Simulation summary

According to r²SCAN, Co4Al3Si [P4/mmm] (at 10 GPa) has a density of states within about 0.2 eV of the Fermi energy of 0.292 states/eV per atom, a spin polarization around the Fermi energy of 58.31 % and a maximum spin magnetic moment on a single atom of 0.674 μB.

At the r2SCAN+D3(BJ) level, SnSTe [P63mc] (uniaxial strain ∥ [1-100]: +2%, transverse dimensions constant) shows a density of states within about 0.2 eV of the Fermi energy of 0.163 states/eV per atom, a ΔE vs. the undeformed cell of 2.547 meV per atom and a σ_uniaxial (tensile > 0) of 1.568 GPa.

According to HSE06, ZrPt2In [Fm-3m] has a density of states within about 0.2 eV of the Fermi energy of 0.449 states/eV per atom and a mean Fermi speed of 7.339 10⁵ m/s.

According to optPBE-vdW, CO [F-43m] has a density of states within about 0.2 eV of the Fermi energy of 0.261 states/eV per atom, a mean Fermi speed of 3.746 10⁵ m/s and a relative energy vs. the P213 polymorph of 2583 meV per atom.